First-principles data

- MoO3 (space group Cmcm), -0.8% biaxial strain in the (010) plane: rev-vdW-DF2 energy relative to the unstrained cell 2.115 meV/atom, mean in-plane stress, positive in tension -3.197 GPa
- body-centered cubic Ta, +1.5% equibiaxial strain in (001): EAM (force field) energy relative to the unstrained cell 5.765 meV/atom, mean in-plane stress, positive in tension 3.422 GPa